DFT results

orthorhombic BaSrCdPBi(100) slab (space group Cmc2₁, No. 36), 4.6 Å slab
functional: r2SCAN+SOC
remark: doubtful: it includes the strain energy of another functional's geometry
surface energy: 0.65 J/m²

ZrIn2 (space group I41/amd), (001) surface, 6.8 Å film
functional: DFT-PBEsol
surface energy: 1.23 J/m²